{"formula": "BaPtPbF", "sg": "P4/nmm", "xc": "r²SCAN", "conventional cell volume [Å³]": 192.5, "number of formula units Z": 2}
{"formula": "FeNiB2", "sg": "Pmn21", "xc": "GGA-PBE", "unit cell volume (Z = 2) [Å³]": 63.33}